Formula; Space group; Method; Result
CeHf3N4; I4/mmm; r2SCAN; "conventional cell volume 202.2 Å³; number of atoms in the cell 16"
TiNb7; P4/mmm; SevenNet-l3i5 (machine-learned potential); volume of the unit cell (8 atoms) 145.1 Å³
Au3Br2I; I4/mmm; PBEsol; "conventional cell volume (Z = 2) 281.3 Å³; volume per atom 23.44 Å³"
Sc2Tl; P6_3/mmc; PBE; "unit cell volume 140.2 Å³; number of formula units Z 2; volume per atom 23.36 Å³"